Calculated properties

r²SCAN+rVV10 run on triclinic C14H12ClNO3 (space group P-1) finished: N-site Vzz = 4.78 ×10²¹ V/m², electric field gradient asymmetry η at the nitrogen nucleus = 0.85, magnitude of the N quadrupole coupling constant = 2.36 MHz, N NQR frequency ν_NQR (highest line) = 2.28 MHz, Cl-site Vzz = 34.6 ×10²¹ V/m², electric field gradient asymmetry η at the chlorine nucleus = 0.12
DFT-r2SCAN run on monoclinic SnCo2As (space group P21/c) finished: Sn-site Vzz = -10.5 ×10²¹ V/m², electric field gradient asymmetry η at the tin nucleus = 0.79, As-site Vzz = -9.98 ×10²¹ V/m², electric field gradient asymmetry η at the arsenic nucleus = 0.17, magnitude of the As quadrupole coupling constant = 75.1 MHz, As NQR frequency ν_NQR (highest line) = 37.7 MHz
DFT-r2SCAN run on orthorhombic Cu4CaS3 (space group Cmcm) finished: Ca-site Vzz = -1.49 ×10²¹ V/m², electric field gradient asymmetry η at the calcium nucleus = 0.35, magnitude of the Ca quadrupole coupling constant = 1.47 MHz, Ca NQR frequency ν_NQR (highest line) = 0.310 MHz
r²SCAN+rVV10 run on tetragonal AuCs5I4 (space group I4/m) finished: I-site Vzz = 0.90 ×10²¹ V/m², electric field gradient asymmetry η at the iodine nucleus = 0.36, magnitude of the I quadrupole coupling constant = 14.9 MHz, I NQR frequency ν_NQR (highest line) = 4.36 MHz
r²SCAN+rVV10 run on monoclinic InTl3Na2I6 (space group C2/m) finished: Na-site Vzz = -0.147 ×10²¹ V/m², electric field gradient asymmetry η at the sodium nucleus = 0.59, magnitude of the Na quadrupole coupling constant = 0.369 MHz, Na NQR frequency ν_NQR (highest line) = 0.195 MHz, In-site Vzz = 1.78 ×10²¹ V/m², electric field gradient asymmetry η at the indium nucleus = 0.31
DFT-r2SCAN run on rhombohedral NaRuC2O6 (space group R-3) finished: Na-site Vzz = -0.95 ×10²¹ V/m², electric field gradient asymmetry η at the sodium nucleus = 0.02, magnitude of the Na quadrupole coupling constant = 2.38 MHz, Na NQR frequency ν_NQR (highest line) = 1.19 MHz, Ru-site Vzz = 19.7 ×10²¹ V/m², electric field gradient asymmetry η at the ruthenium nucleus = 0.11
DFT-r2SCAN run on hexagonal InAu6Pd (space group P-6m2) finished: In-site Vzz = 0.97 ×10²¹ V/m², electric field gradient asymmetry η at the indium nucleus = 0.00, magnitude of the In quadrupole coupling constant = 18.0 MHz, In NQR frequency ν_NQR (highest line) = 3.01 MHz
r²SCAN+U run on Ca2EuCu2O4Cl2 (space group I4/mmm) finished: Ca-site Vzz = 0.31 ×10²¹ V/m², electric field gradient asymmetry η at the calcium nucleus = 0.08, magnitude of the Ca quadrupole coupling constant = 0.304 MHz, Ca NQR frequency ν_NQR (highest line) = 0.065 MHz, Cu-site Vzz = 1.60 ×10²¹ V/m², electric field gradient asymmetry η at the copper nucleus = 0.13